- VO (Pmmn, no. 59): r2SCAN+U calculated density 5.55 g/cm3, formation energy with respect to competing phases -2 meV per atom; vs experiment: VO (rock-salt, Fm-3m): density = 5.758 g/cm³ (287 K)
- Ta₆Mo₁₂Ga₅AlB₂₄ (P-62m, no. 189): r2SCAN calculated density 9.29 g/cm3, formation energy with respect to competing phases 56 meV per atom, cohesive energy per atom 6.37 eV atom⁻¹, DOS at E_F 0.41 per eV per atom
- CdSn₂As₂ (R-3m, no. 166): r2SCAN+rVV10 calculated density 6.72 g/cm3, formation energy with respect to competing phases 86 meV per atom, cohesive energy per atom 2.94 eV atom⁻¹, DOS at E_F 0.14 per eV per atom
- BiMnF₆ (P2₁/c, no. 14): r2SCAN+U+rVV10 calculated density 5.96 g/cm3, formation energy with respect to competing phases 32 meV per atom
- CaHfSb2 (R3m): r2SCAN calculated density 6.753 g/cm3, mean nearest-neighbor separation 2.984 Å, lattice constant a 4.201 Å, lattice parameter c 22.30 Å, average nearest-neighbor distance at the 6-coordinate Hf site 2.928 Å
- ZnBe₃Se₄ (P-43m, no. 215): r2SCAN+rVV10 calculated density 4.61 g/cm3, formation energy with respect to competing phases 24 meV per atom, cohesive energy per atom 3.91 eV atom⁻¹
- Zn₁₅CoW₈O₃₂ (P1, no. 1): r2SCAN+U calculated density 6.70 g/cm3, formation energy with respect to competing phases 152 meV per atom
- SnGe₂Si (I-42d, no. 122): r2SCAN+rVV10 calculated density 4.96 g/cm3, formation energy with respect to competing phases 35 meV per atom, cohesive energy per atom 4.06 eV atom⁻¹
- amorphous Co84B16: r2SCAN (remark: a learned potential made the glass) mass density (ρ) 8.49 g/cm3
- Cs₂Hg₂CdGeTe₆ (C2/c, no. 15): r2SCAN+rVV10 calculated density 5.74 g/cm3, formation energy with respect to competing phases 16 meV per atom, cohesive energy per atom 2.50 eV atom⁻¹
- Pd (I4/mmm, no. 139): r2SCAN (remark: elastically unstable) calculated density 11.7 g/cm3; vs experiment: Pd (Fm-3m): density = 12.02 g/cm³ (at STP)
- amorphous In49Sn28Si23 oxide: r2SCAN+rVV10 (remark: a learned potential made the glass) mass density (ρ) 5.793 g/cm3, Young's modulus of elasticity 97.191 GPa, average cation coordination number 5.327, bond length (mean) 2.037 Å, ΔE_f -2.055 eV atom⁻¹
- SmCo₂In (Pmma, no. 51): r2SCAN calculated density 8.49 g/cm3
- AgHg3Ti3NbO12 (R-3): r2SCAN calculated density 8.04 g/cm3, formation energy with respect to competing phases 61 meV per atom, cohesive energy per atom 5.02 eV atom⁻¹
- TiO₂ (Fd-3m, no. 227): r2SCAN calculated density 3.63 g/cm3, formation energy with respect to competing phases 198 meV per atom, cohesive energy per atom 6.58 eV atom⁻¹; vs experiment: TiO2 (rutile, P42/mnm): density = 4245 kg/m³ (calculated from lattice parameters), cohesive energy = 458 kcal/mol
- Sc4CSeS2 (F222): r2SCAN calculated density 4.001 g/cm3, mean nearest-neighbor separation 2.438 Å
- Sm₂Si₂O₇ (Fd-3m, no. 227): r2SCAN calculated density 6.66 g/cm3, formation energy with respect to competing phases 247 meV per atom; vs experiment: Sm2Si2O7 (type A (tetragonal), P41): density = 5.7 g/cm³ (X-ray cell)
- CaSc8Pt10 (I4/m): r2SCAN calculated density 10.86 g/cm3, formation energy with respect to competing phases 53 meV per atom, cohesive energy per atom 6.02 eV atom⁻¹, DOS at E_F 0.53 per eV per atom
- FeInHf₂O₆ (Ibca, no. 73): r2SCAN+U calculated density 7.93 g/cm3, formation energy with respect to competing phases 223 meV per atom, DOS at E_F 0.07 per eV per atom
- Y2Mg3P4 (P2/m): r2SCAN+rVV10 calculated density 3.28 g/cm3, formation energy with respect to competing phases 56 meV per atom, cohesive energy per atom 4.38 eV atom⁻¹
- MgLaAg₂Cu₂ (P-3m1, no. 164): r2SCAN calculated density 7.069 g/cm3, mean nearest-neighbor separation 2.748 Å, lattice constant a 4.466 Å, lattice parameter c 6.883 Å, average nearest-neighbor distance at the 10-coordinate Cu site 2.912 Å
- ScCo2Ge (Fm-3m): r2SCAN calculated density 7.43 g/cm3, cohesive energy per atom 4.75 eV atom⁻¹, DOS at E_F 0.23 per eV per atom
- amorphous Si15Ge5Se80: r2SCAN+rVV10 (remark: a learned potential made the glass) mass density (ρ) 3.786 g/cm3, Young's modulus of elasticity 11.668 GPa, average number of nearest neighbors per atom 2.400, bond length (mean) 2.328 Å, ΔE_f -0.191 eV atom⁻¹
- CaMgSi (Pnma): r2SCAN calculated density 2.25 g/cm3, formation energy with respect to competing phases -80 meV per atom, cohesive energy per atom 3.33 eV atom⁻¹
- Si₀.₆₅Ta₀.₂₆Al₀.₀₉O₁.₇₅₉N₀.₂₁₇ glass: a learned potential mass density (ρ) 3.664 g/cm3, atomic density 66.364 atoms/nm³, average cation coordination number 4.258
- TmWO₃(PO₄) (P-1, no. 2): r2SCAN+rVV10 calculated density 6.68 g/cm3, formation energy with respect to competing phases 74 meV per atom
- Nb3V2N6 (P63/mcm): PBEsol calculated density 7.00 g/cm3, DOS at E_F 0.32 per eV per atom
- Y₆IrS₅ (C2/m, no. 12): r2SCAN calculated density 5.57 g/cm3, formation energy with respect to competing phases -21 meV per atom, cohesive energy per atom 5.93 eV atom⁻¹, DOS at E_F 0.60 per eV per atom
- GaZr3N2 (P63/mmc): r2SCAN calculated density 6.99 g/cm3, formation energy with respect to competing phases 65 meV per atom, cohesive energy per atom 6.39 eV atom⁻¹, DOS at E_F 0.46 per eV per atom
- NbTe₃ (P2₁/m, no. 11): r2SCAN+rVV10 calculated density 7.22 g/cm3
- Ag₁₆CdGa₈Al₇Te₃₂ (I-4, no. 82): r2SCAN+rVV10 calculated density 5.69 g/cm3, formation energy with respect to competing phases 7 meV per atom, cohesive energy per atom 3.17 eV atom⁻¹, DOS at E_F 0.18 per eV per atom
- Ti₂Mn₄Al₃ (P-3m1, no. 164): r2SCAN calculated density 5.15 g/cm3, formation energy with respect to competing phases 23 meV per atom, cohesive energy per atom 3.99 eV atom⁻¹, DOS at E_F 0.46 per eV per atom